First-principles data

| Formula | Symmetry | Theory | Result |
|---|---|---|---|
| W₇Cr | R3̄m | r2SCAN meta-GGA | zz component of the Cr electric-field-gradient tensor in its principal axis system 0.84 ×10²¹ V/m²; Cr quadrupolar asymmetry parameter ηQ 0.00; magnitude of CQ(Cr) 3.05 MHz; highest nuclear quadrupole resonance frequency of chromium 1.53 MHz |
| La2Ru3Ga9 | Cmcm | r2SCAN meta-GGA | zz component of the La electric-field-gradient tensor in its principal axis system -3.22 ×10²¹ V/m²; La quadrupolar asymmetry parameter ηQ 0.49; magnitude of CQ(La) 16.1 MHz; highest nuclear quadrupole resonance frequency of lanthanum 3.36 MHz |
| NiRu₂Pt₂ | I4/mmm | r2SCAN meta-GGA | zz component of the Ni electric-field-gradient tensor in its principal axis system 4.35 ×10²¹ V/m²; Ni quadrupolar asymmetry parameter ηQ 0.00; magnitude of CQ(Ni) 17.0 MHz; highest nuclear quadrupole resonance frequency of nickel 8.51 MHz |
| PbUTaS₆ | P3̄1c | r2SCAN+rVV10 | zz component of the Pb electric-field-gradient tensor in its principal axis system -2.55 ×10²¹ V/m²; Pb quadrupolar asymmetry parameter ηQ 0.01; zz component of the Ta electric-field-gradient tensor in its principal axis system -6.06 ×10²¹ V/m²; Ta quadrupolar asymmetry parameter ηQ 0.00; magnitude of CQ(Ta) 465 MHz; highest nuclear quadrupole resonance frequency of tantalum 99.6 MHz |
| khoharite (Mg₃Fe₂Si₃O₁₂) | - | r2SCAN+U | zz component of the Mg electric-field-gradient tensor in its principal axis system -0.93 ×10²¹ V/m²; Mg quadrupolar asymmetry parameter ηQ 0.17; magnitude of CQ(Mg) 4.47 MHz; highest nuclear quadrupole resonance frequency of magnesium 1.33 MHz; zz component of the Fe electric-field-gradient tensor in its principal axis system 0.76 ×10²¹ V/m²; Fe quadrupolar asymmetry parameter ηQ 0.02 |
| Li₂OsBr₆ | P3̄1m | r2SCAN+rVV10 | zz component of the Li electric-field-gradient tensor in its principal axis system 0.00 ×10²¹ V/m²; zz component of the Br electric-field-gradient tensor in its principal axis system 35.3 ×10²¹ V/m²; magnitude of CQ(Br) 263 MHz; highest nuclear quadrupole resonance frequency of bromine 132 MHz |
| CuNiAsS₂ | Cmc2₁ | r2SCAN meta-GGA | zz component of the Cu electric-field-gradient tensor in its principal axis system -2.50 ×10²¹ V/m²; Cu quadrupolar asymmetry parameter ηQ 0.90; magnitude of CQ(Cu) 13.3 MHz; highest nuclear quadrupole resonance frequency of copper 7.51 MHz; zz component of the Ni electric-field-gradient tensor in its principal axis system -0.98 ×10²¹ V/m²; Ni quadrupolar asymmetry parameter ηQ 0.68 |
| CsK₂Mo₃F₁₂ | R3̄m | r2SCAN+U | zz component of the Cs electric-field-gradient tensor in its principal axis system 8.41 ×10²¹ V/m²; Cs quadrupolar asymmetry parameter ηQ 0.00; magnitude of CQ(Cs) 0.698 MHz; highest nuclear quadrupole resonance frequency of cesium 0.150 MHz; zz component of the K electric-field-gradient tensor in its principal axis system -1.41 ×10²¹ V/m²; K quadrupolar asymmetry parameter ηQ 0.00 |
| La₅CuPb₃ | P6₃/mcm | r2SCAN meta-GGA | zz component of the Cu electric-field-gradient tensor in its principal axis system -1.96 ×10²¹ V/m²; Cu quadrupolar asymmetry parameter ηQ 0.00; magnitude of CQ(Cu) 10.4 MHz; highest nuclear quadrupole resonance frequency of copper 5.20 MHz; zz component of the Pb electric-field-gradient tensor in its principal axis system 19.9 ×10²¹ V/m²; Pb quadrupolar asymmetry parameter ηQ 0.54 |
| Ba₂AlTaS₆ | R3̄m | r2SCAN meta-GGA | zz component of the Ta electric-field-gradient tensor in its principal axis system -2.61 ×10²¹ V/m²; Ta quadrupolar asymmetry parameter ηQ 0.00; magnitude of CQ(Ta) 200 MHz; highest nuclear quadrupole resonance frequency of tantalum 42.9 MHz |
| Hf₂TiNi₃PdAs₄ | Pm | r2SCAN meta-GGA | zz component of the Ti electric-field-gradient tensor in its principal axis system -1.20 ×10²¹ V/m²; Ti quadrupolar asymmetry parameter ηQ 0.82; magnitude of CQ(Ti) 7.17 MHz; highest nuclear quadrupole resonance frequency of titanium 1.42 MHz |
| SiOF₂ | Pnna | r2SCAN+rVV10 | zz component of the Si electric-field-gradient tensor in its principal axis system 1.22 ×10²¹ V/m²; Si quadrupolar asymmetry parameter ηQ 0.92; zz component of the O electric-field-gradient tensor in its principal axis system 8.59 ×10²¹ V/m²; O quadrupolar asymmetry parameter ηQ 0.44; magnitude of CQ(O) 5.32 MHz; highest nuclear quadrupole resonance frequency of oxygen 1.54 MHz |
| HfSiAs | P4/nmm | r2SCAN meta-GGA | zz component of the Hf electric-field-gradient tensor in its principal axis system 2.84 ×10²¹ V/m²; Hf quadrupolar asymmetry parameter ηQ 0.00; magnitude of CQ(Hf) 232 MHz; highest nuclear quadrupole resonance frequency of hafnium 49.6 MHz; zz component of the Si electric-field-gradient tensor in its principal axis system -5.32 ×10²¹ V/m²; Si quadrupolar asymmetry parameter ηQ 0.00 |
| CoAsS | Pca21 | r2SCAN meta-GGA | zz component of the Co electric-field-gradient tensor in its principal axis system -3.30 ×10²¹ V/m²; Co quadrupolar asymmetry parameter ηQ 0.06; magnitude of CQ(Co) 33.5 MHz; highest nuclear quadrupole resonance frequency of cobalt 7.17 MHz; zz component of the As electric-field-gradient tensor in its principal axis system 24.9 ×10²¹ V/m²; As quadrupolar asymmetry parameter ηQ 0.06 |
| AgAl₃(BO₃)₄ | R32 | r2SCAN meta-GGA | zz component of the Ag electric-field-gradient tensor in its principal axis system 7.33 ×10²¹ V/m²; Ag quadrupolar asymmetry parameter ηQ 0.00; zz component of the Al electric-field-gradient tensor in its principal axis system 0.50 ×10²¹ V/m²; Al quadrupolar asymmetry parameter ηQ 0.37; magnitude of CQ(Al) 1.79 MHz; highest nuclear quadrupole resonance frequency of aluminum 0.523 MHz |
| C₂₄H₁₉NO₅S | P1 | r2SCAN+rVV10 | zz component of the N electric-field-gradient tensor in its principal axis system 5.99 ×10²¹ V/m²; N quadrupolar asymmetry parameter ηQ 0.65; magnitude of CQ(N) 2.96 MHz; highest nuclear quadrupole resonance frequency of nitrogen 2.70 MHz; zz component of the S electric-field-gradient tensor in its principal axis system 15.6 ×10²¹ V/m²; S quadrupolar asymmetry parameter ηQ 0.40 |
| Na₃Sb(BO₃)(PO₄) | P2₁/m | r2SCAN meta-GGA | zz component of the Sb electric-field-gradient tensor in its principal axis system -36.9 ×10²¹ V/m²; Sb quadrupolar asymmetry parameter ηQ 0.16; magnitude of CQ(Sb) 485 MHz; highest nuclear quadrupole resonance frequency of antimony 145 MHz; zz component of the B electric-field-gradient tensor in its principal axis system 2.56 ×10²¹ V/m²; B quadrupolar asymmetry parameter ηQ 0.55 |
| Sc₄FeTe | C2/c | r2SCAN meta-GGA | zz component of the Fe electric-field-gradient tensor in its principal axis system -2.12 ×10²¹ V/m²; Fe quadrupolar asymmetry parameter ηQ 0.19; zz component of the Te electric-field-gradient tensor in its principal axis system -8.38 ×10²¹ V/m²; Te quadrupolar asymmetry parameter ηQ 0.66 |
| MgCu₈Sn₃ | P3m1 | r2SCAN meta-GGA | zz component of the Mg electric-field-gradient tensor in its principal axis system -0.35 ×10²¹ V/m²; Mg quadrupolar asymmetry parameter ηQ 0.00; magnitude of CQ(Mg) 1.71 MHz; highest nuclear quadrupole resonance frequency of magnesium 0.512 MHz |
| Hf₃Ni₃Sb₄ | I4̄3d | r2SCAN meta-GGA | zz component of the Hf electric-field-gradient tensor in its principal axis system 11.0 ×10²¹ V/m²; Hf quadrupolar asymmetry parameter ηQ 0.00; magnitude of CQ(Hf) 896 MHz; highest nuclear quadrupole resonance frequency of hafnium 192 MHz; zz component of the Ni electric-field-gradient tensor in its principal axis system 1.84 ×10²¹ V/m²; Ni quadrupolar asymmetry parameter ηQ 0.00 |
| ZrInSb | P4/nmm | r2SCAN+rVV10 | zz component of the Zr electric-field-gradient tensor in its principal axis system 2.06 ×10²¹ V/m²; Zr quadrupolar asymmetry parameter ηQ 0.00; magnitude of CQ(Zr) 8.75 MHz; highest nuclear quadrupole resonance frequency of zirconium 2.63 MHz; zz component of the In electric-field-gradient tensor in its principal axis system -7.57 ×10²¹ V/m²; In quadrupolar asymmetry parameter ηQ 0.00 |
| Th₃As₂N₂ | C2/m | r2SCAN meta-GGA | zz component of the As electric-field-gradient tensor in its principal axis system 10.0 ×10²¹ V/m²; As quadrupolar asymmetry parameter ηQ 0.19; magnitude of CQ(As) 75.3 MHz; highest nuclear quadrupole resonance frequency of arsenic 37.9 MHz; zz component of the N electric-field-gradient tensor in its principal axis system -0.70 ×10²¹ V/m²; N quadrupolar asymmetry parameter ηQ 0.76 |
| ScTi₂NiCu₂Al₃ | Amm2 | r2SCAN meta-GGA | zz component of the Cu electric-field-gradient tensor in its principal axis system -2.61 ×10²¹ V/m²; Cu quadrupolar asymmetry parameter ηQ 0.50; magnitude of CQ(Cu) 13.9 MHz; highest nuclear quadrupole resonance frequency of copper 7.23 MHz |
| Mg₃ZnGa₄ | C2/m | r2SCAN meta-GGA | zz component of the Zn electric-field-gradient tensor in its principal axis system -2.30 ×10²¹ V/m²; Zn quadrupolar asymmetry parameter ηQ 0.30; magnitude of CQ(Zn) 6.80 MHz; highest nuclear quadrupole resonance frequency of zinc 2.00 MHz |